rhombohedral Na4LaSc3Se8 (R-3m) / r2SCAN + SOC / valence-band spin-orbit splitting ΔSO: 0.39 eV / energy separation of the spin-split valence bands: 0.00 meV / valence-band spin-splitting constant: 0.00 eV Å / SOC-induced conduction-band spin splitting: 0.00 meV / spin-splitting parameter α of the conduction band: 0.00 eV Å
Sr3CaS4 (P4/mmm) / r2SCAN + SOC / valence-band spin-orbit splitting ΔSO: 0.10 eV / energy separation of the spin-split valence bands: 0.00 meV / valence-band spin-splitting constant: 0.00 eV Å / SOC-induced conduction-band spin splitting: 0.00 meV / spin-splitting parameter α of the conduction band: 0.00 eV Å
BN (F-43m) / r2SCAN + SOC / valence-band spin-orbit splitting ΔSO: 0.021 eV / energy separation of the spin-split valence bands: 0.00 meV / SOC-induced conduction-band spin splitting: 0.00 meV
tetragonal Cu2MgGeSe4 (I-42m) / r2SCAN + SOC / valence-band spin-orbit splitting ΔSO: 0.13 eV / energy separation of the spin-split valence bands: 0.00 meV / SOC-induced conduction-band spin splitting: 1 meV / spin-splitting parameter α of the conduction band: 0.15 eV Å
tetragonal BeGaAlSe4 (I-4) / r2SCAN + SOC / valence-band spin-orbit splitting ΔSO: 0.39 eV / energy separation of the spin-split valence bands: 0.00 meV / SOC-induced conduction-band spin splitting: 0.00 meV / spin-splitting parameter α of the conduction band: 0.10 eV Å
vacancy-ordered double perovskite K2TiCl6 / r2SCAN + SOC / valence-band spin-orbit splitting ΔSO: 0.068 eV / energy separation of the spin-split valence bands: 0.00 meV / valence-band spin-splitting constant: 0.00 eV Å / SOC-induced conduction-band spin splitting: 0.00 meV / spin-splitting parameter α of the conduction band: 0.00 eV Å
tetragonal CdIn2Se4 (I-42m) / r2SCAN + SOC / valence-band spin-orbit splitting ΔSO: 0.36 eV / energy separation of the spin-split valence bands: 0.00 meV / SOC-induced conduction-band spin splitting: 0.00 meV
NaBa2TcH6 (Fm-3m) / r2SCAN + SOC / valence-band spin-orbit splitting ΔSO: 0.032 eV / energy separation of the spin-split valence bands: 0.00 meV / valence-band spin-splitting constant: 0.00 eV Å / SOC-induced conduction-band spin splitting: 0.00 meV / spin-splitting parameter α of the conduction band: 0.00 eV Å
half-Heusler YPdSb / r2SCAN + SOC / valence-band spin-orbit splitting ΔSO: 0.29 eV / energy separation of the spin-split valence bands: 0.00 meV / SOC-induced conduction-band spin splitting: 8 meV / spin-splitting parameter α of the conduction band: 0.19 eV Å
tetragonal ZnGa2Te4 (P-42m) / r2SCAN + SOC / valence-band spin-orbit splitting ΔSO: 0.82 eV / energy separation of the spin-split valence bands: 0.00 meV / valence-band spin-splitting constant: 0.19 eV Å / SOC-induced conduction-band spin splitting: 37 meV / spin-splitting parameter α of the conduction band: 0.85 eV Å
cubic Cs3IrH6 (Fm-3m) / r2SCAN + SOC / valence-band spin-orbit splitting ΔSO: 0.60 eV / energy separation of the spin-split valence bands: 0.00 meV / valence-band spin-splitting constant: 0.00 eV Å / SOC-induced conduction-band spin splitting: 0.00 meV / spin-splitting parameter α of the conduction band: 0.00 eV Å
cubic CsAg3TiSe4 (P-43m) / r2SCAN + SOC / valence-band spin-orbit splitting ΔSO: 0.050 eV / energy separation of the spin-split valence bands: 0.00 meV / SOC-induced conduction-band spin splitting: 0.00 meV
Mg6HfS8 (Fm-3m) / r2SCAN + SOC / valence-band spin-orbit splitting ΔSO: 0.15 eV / energy separation of the spin-split valence bands: 0.00 meV / valence-band spin-splitting constant: 0.00 eV Å / SOC-induced conduction-band spin splitting: 0.00 meV / spin-splitting parameter α of the conduction band: 0.00 eV Å
NbMnCoAl (F-43m) / r2SCAN + SOC / valence-band spin-orbit splitting ΔSO: 0.046 eV / energy separation of the spin-split valence bands: 0.00 meV / valence-band spin-splitting constant: 0.07 eV Å / SOC-induced conduction-band spin splitting: 0.00 meV / spin-splitting parameter α of the conduction band: 0.07 eV Å